Formula  Symmetry  Case  Method  Remark  Result
Mg5(BO3)3F  Pnma  Si on B's site, site 8d at 0.07 0.58 0.04  r2SCAN with HSE06 band edges  -  0–0 transition energy for hole capture starting from charge state -1 4.80 eV; relaxation energy E_rel (hole capture, initial charge -1) 1.78 eV; mean phonon energy E_ph for capture of a hole by the -1 charge state 103 meV; lower bound on the HR factor for hole capture at charge -1 17.2; classical activation energy for non-radiative capture of a hole by the defect with charge -1 1.29 eV; peak photon energy emitted if hole capture by the -1 charge state is radiative 3.03 eV
NaCl-type SrTe  -  iron dopant on a strontium site (Fe(Sr))  r2SCAN+rVV10 with HSE06 band edges  -  0–0 transition energy for hole capture starting from charge state -1 1.68 eV; relaxation energy E_rel (hole capture, initial charge -1) 0.32 eV; peak photon energy emitted if hole capture by the -1 charge state is radiative 1.36 eV; photoluminescence linewidth at 300 K for recombination of a valence-band hole with the defect in charge state -1 0.31 eV
Sr2Zn2O2SeS  P3m1  nitrogen dopant on a sulfur site (N(S))  r2SCAN with HSE06 band edges  further charges may be stable  zero-phonon line (ZPL) for electron capture at q = 0 2.08 eV; reorganization energy for electron capture by the q = 0 defect 0.86 eV; average phonon energy for electron capture in charge state 0 35 meV; Huang–Rhys factor S (lower bound, electron capture, q = 0) 24.4; classical CC-diagram barrier to nonradiative electron trapping by a defect of charge 0 0.44 eV; PL band maximum ħω_max for radiative capture of a CBM electron in charge state 0 1.23 eV
WO(P2O7)  C2/m  lithium interstitial (Li(i))  r2SCAN+rVV10 with HSE06 band edges  further charges may be stable  0–0 transition energy for hole capture starting from charge state 0 2.60 eV; relaxation energy E_rel (hole capture, initial charge 0) 0.82 eV; mean phonon energy E_ph for capture of a hole by the 0 charge state 117 meV; lower bound on the HR factor for hole capture at charge 0 7.1; classical activation energy for non-radiative capture of a hole by the defect with charge 0 0.96 eV; peak photon energy emitted if hole capture by the 0 charge state is radiative 1.78 eV
Ge(SeO3)2  Pa-3  manganese dopant on a germanium site (Mn(Ge))  r2SCAN with HSE06 band edges  further charges may be stable  0–0 transition energy for hole capture starting from charge state -1 3.53 eV; relaxation energy E_rel (hole capture, initial charge -1) 1.15 eV; mean phonon energy E_ph for capture of a hole by the -1 charge state 72 meV; peak photon energy emitted if hole capture by the -1 charge state is radiative 2.38 eV; photoluminescence linewidth at 300 K for recombination of a valence-band hole with the defect in charge state -1 0.72 eV
InVO4-III  -  chlorine dopant on an oxygen site (Cl(O)), Wyckoff site 8f, x = 0, y = 0.25, z = 0.05  r2SCAN with HSE06 band edges  further charges may be stable  0–0 transition energy for hole capture starting from charge state 0 3.07 eV; relaxation energy E_rel (hole capture, initial charge 0) 0.95 eV; mean phonon energy E_ph for capture of a hole by the 0 charge state 72 meV; lower bound on the HR factor for hole capture at charge 0 13.2; classical activation energy for non-radiative capture of a hole by the defect with charge 0 1.19 eV; peak photon energy emitted if hole capture by the 0 charge state is radiative 2.12 eV
AgBiCr2O8  I-4  O vacancy, site 8g at 0.12 0.24 0.42  r2SCAN with HSE06 band edges  further charges may be stable; By its imaginary polar vibration the perfect crystal would distort at 0 K, and these numbers are for the undistorted form  0–0 transition energy for hole capture starting from charge state +1 1.63 eV; relaxation energy E_rel (hole capture, initial charge +1) 0.85 eV; mean phonon energy E_ph for capture of a hole by the +1 charge state 48 meV; lower bound on the HR factor for hole capture at charge +1 17.9; classical activation energy for non-radiative capture of a hole by the defect with charge +1 0.18 eV; peak photon energy emitted if hole capture by the +1 charge state is radiative 0.77 eV
Te2O3F2  P-1  S on F's site, site 2i at 0.18 0.46 0.71  r2SCAN+rVV10 with HSE06 band edges  further charges may be stable  zero-phonon line (ZPL) for electron capture at q = 0 2.87 eV; reorganization energy for electron capture by the q = 0 defect 0.84 eV; average phonon energy for electron capture in charge state 0 53 meV; Huang–Rhys factor S (lower bound, electron capture, q = 0) 15.9; PL band maximum ħω_max for radiative capture of a CBM electron in charge state 0 2.03 eV
LaV3O9  P21/m  Mo on V's site, site 4f at 0.44 0.57 0.3  r2SCAN with HSE06 band edges  -  0–0 transition energy for hole capture starting from charge state 0 3.22 eV; relaxation energy E_rel (hole capture, initial charge 0) 0.59 eV; mean phonon energy E_ph for capture of a hole by the 0 charge state 78 meV; lower bound on the HR factor for hole capture at charge 0 7.6; classical activation energy for non-radiative capture of a hole by the defect with charge 0 2.91 eV; peak photon energy emitted if hole capture by the 0 charge state is radiative 2.62 eV
alpha-MoO3  Pnma  sulfur dopant on an oxygen site (S(O)), 4c (0.23, 0.25, 0.03)  r2SCAN+rVV10 with HSE06 band edges  further charges may be stable  0–0 transition energy for hole capture starting from charge state 0 1.65 eV; relaxation energy E_rel (hole capture, initial charge 0) 0.89 eV; mean phonon energy E_ph for capture of a hole by the 0 charge state 57 meV; classical activation energy for non-radiative capture of a hole by the defect with charge 0 0.16 eV; peak photon energy emitted if hole capture by the 0 charge state is radiative 0.76 eV; photoluminescence linewidth at 300 K for recombination of a valence-band hole with the defect in charge state 0 0.59 eV
Ag4CdSi2S7  Cc  sulfur antisite on the silicon site (S(Si)), Wyckoff position 4a (0.14, 0.19, 0.72)  r2SCAN with HSE06 band edges  further charges may be stable  0–0 transition energy for hole capture starting from charge state -2 1.27 eV; relaxation energy E_rel (hole capture, initial charge -2) 0.27 eV; mean phonon energy E_ph for capture of a hole by the -2 charge state 22 meV; classical activation energy for non-radiative capture of a hole by the defect with charge -2 0.95 eV; peak photon energy emitted if hole capture by the -2 charge state is radiative 1.01 eV; photoluminescence linewidth at 300 K for recombination of a valence-band hole with the defect in charge state -2 0.29 eV
2H-MoS2  -  zirconium dopant on a molybdenum site (Zr(Mo))  DFT-HSE06  -  0–0 transition energy for hole capture starting from charge state -2 0.79 eV; relaxation energy E_rel (hole capture, initial charge -2) 0.02 eV; peak photon energy emitted if hole capture by the -2 charge state is radiative 0.77 eV; photoluminescence linewidth at 300 K for recombination of a valence-band hole with the defect in charge state -2 0.07 eV
Ba2TiO4  P21/c  Ti vacancy  r2SCAN with HSE06 band edges  further charges may be stable  zero-phonon line (ZPL) for electron capture at q = -3 2.71 eV; reorganization energy for electron capture by the q = -3 defect 0.99 eV; average phonon energy for electron capture in charge state -3 34 meV; Huang–Rhys factor S (lower bound, electron capture, q = -3) 29.4; classical CC-diagram barrier to nonradiative electron trapping by a defect of charge -3 0.75 eV; PL band maximum ħω_max for radiative capture of a CBM electron in charge state -3 1.72 eV
β-Mg2P2O7  -  scandium dopant on a magnesium site (Sc(Mg))  r2SCAN with HSE06 band edges  -  0–0 transition energy for hole capture starting from charge state 0 5.96 eV; relaxation energy E_rel (hole capture, initial charge 0) 1.24 eV; mean phonon energy E_ph for capture of a hole by the 0 charge state 83 meV; lower bound on the HR factor for hole capture at charge 0 14.9; classical activation energy for non-radiative capture of a hole by the defect with charge 0 4.49 eV; peak photon energy emitted if hole capture by the 0 charge state is radiative 4.72 eV
SrSc2S4  Pnma  Sc on Sr's site  r2SCAN with HSE06 band edges  further charges may be stable  0–0 transition energy for hole capture starting from charge state 0 1.89 eV; relaxation energy E_rel (hole capture, initial charge 0) 0.35 eV; mean phonon energy E_ph for capture of a hole by the 0 charge state 34 meV; lower bound on the HR factor for hole capture at charge 0 10.3; classical activation energy for non-radiative capture of a hole by the defect with charge 0 1.69 eV; peak photon energy emitted if hole capture by the 0 charge state is radiative 1.54 eV
InGaO3 II  -  magnesium dopant on an indium site (Mg(In))  r2SCAN with HSE06 band edges  -  zero-phonon line (ZPL) for electron capture at q = 0 2.33 eV; reorganization energy for electron capture by the q = 0 defect 1.03 eV; average phonon energy for electron capture in charge state 0 52 meV; Huang–Rhys factor S (lower bound, electron capture, q = 0) 19.7; classical CC-diagram barrier to nonradiative electron trapping by a defect of charge 0 0.41 eV; PL band maximum ħω_max for radiative capture of a CBM electron in charge state 0 1.30 eV
tetragonal BaTiO3  -  chromium dopant on a barium site (Cr(Ba))  DD-RSH-CAM  further charges may be stable; By its imaginary polar vibration the perfect crystal would distort at 0 K, and these numbers are for the undistorted form  0–0 transition energy for hole capture starting from charge state 0 2.53 eV
ordered ZnGe0.5Si0.5P2  I-4  iron dopant on a zinc site (Fe(Zn)), 2c (0, 0.5, 0.25)  r2SCAN with HSE06 band edges  -  0–0 transition energy for hole capture starting from charge state -1 1.19 eV; relaxation energy E_rel (hole capture, initial charge -1) 0.15 eV; mean phonon energy E_ph for capture of a hole by the -1 charge state 33 meV; lower bound on the HR factor for hole capture at charge -1 4.4; classical activation energy for non-radiative capture of a hole by the defect with charge -1 1.87 eV; peak photon energy emitted if hole capture by the -1 charge state is radiative 1.04 eV
InSbSe  Cm  antimony vacancy (V(Sb)), Wyckoff position 2a (0.68, 0, 0.56)  r2SCAN+rVV10 with HSE06 band edges  -  0–0 transition energy for hole capture starting from charge state -1 0.95 eV; relaxation energy E_rel (hole capture, initial charge -1) 0.14 eV; mean phonon energy E_ph for capture of a hole by the -1 charge state 16 meV; classical activation energy for non-radiative capture of a hole by the defect with charge -1 1.24 eV; peak photon energy emitted if hole capture by the -1 charge state is radiative 0.82 eV; photoluminescence linewidth at 300 K for recombination of a valence-band hole with the defect in charge state -1 0.20 eV
CaMg(AsO4)F  C2/c  calcium vacancy (V(Ca))  r2SCAN with HSE06 band edges  -  zero-phonon line (ZPL) for electron capture at q = -1 3.99 eV; reorganization energy for electron capture by the q = -1 defect 1.61 eV; average phonon energy for electron capture in charge state -1 59 meV; Huang–Rhys factor S (lower bound, electron capture, q = -1) 27.0; classical CC-diagram barrier to nonradiative electron trapping by a defect of charge -1 0.89 eV; PL band maximum ħω_max for radiative capture of a CBM electron in charge state -1 2.39 eV
olivine-type Mg2GeSe4  -  antimony dopant on a germanium site (Sb(Ge))  r2SCAN with HSE06 band edges  -  0–0 transition energy for hole capture starting from charge state 0 1.46 eV; relaxation energy E_rel (hole capture, initial charge 0) 0.42 eV; mean phonon energy E_ph for capture of a hole by the 0 charge state 23 meV; lower bound on the HR factor for hole capture at charge 0 17.8; classical activation energy for non-radiative capture of a hole by the defect with charge 0 0.64 eV; peak photon energy emitted if hole capture by the 0 charge state is radiative 1.04 eV
K2Cd(SeO3)2  R-3m  cadmium self-interstitial (Cd(i))  r2SCAN with HSE06 band edges  further charges may be stable  0–0 transition energy for hole capture starting from charge state 0 3.11 eV; relaxation energy E_rel (hole capture, initial charge 0) 1.32 eV; mean phonon energy E_ph for capture of a hole by the 0 charge state 32 meV; lower bound on the HR factor for hole capture at charge 0 40.7; classical activation energy for non-radiative capture of a hole by the defect with charge 0 0.61 eV; peak photon energy emitted if hole capture by the 0 charge state is radiative 1.79 eV
MgSiAsP  Cc  oxygen dopant on an arsenic site (O(As))  r2SCAN with HSE06 band edges  -  zero-phonon line (ZPL) for electron capture at q = +1 1.10 eV; classical CC-diagram barrier to nonradiative electron trapping by a defect of charge +1 0.01 eV
ordered GeSe0.75S0.25  P-1  gallium dopant on a germanium site (Ga(Ge)), Wyckoff position 2i (0.24, 0.87, 0.38)  DD-RSH-CAM  -  zero-phonon line (ZPL) for electron capture at q = 0 0.95 eV; reorganization energy for electron capture by the q = 0 defect 0.42 eV; average phonon energy for electron capture in charge state 0 22 meV; Huang–Rhys factor S (lower bound, electron capture, q = 0) 18.7; classical CC-diagram barrier to nonradiative electron trapping by a defect of charge 0 0.17 eV; PL band maximum ħω_max for radiative capture of a CBM electron in charge state 0 0.53 eV